Computed values

[r²SCAN, quasi-harmonic to first order, at constant pressure, with the electrons' part, if any] YMgCo2Ni2 (space group Imm2): constant-pressure heat capacity C_p at 300 K computed with the r2SCAN functional = 144.6 J/(mol K)
[r²SCAN+rVV10, quasi-harmonic to first order, at constant pressure, with the electrons' part, if any] rhombohedral Sb2Te3 (space group R-3m): constant-pressure heat capacity C_p at 300 K computed with the r2SCAN functional = 124.5 J/(mol K); vs experiment: heat capacity 30.767 cal/(mol K) (298 K)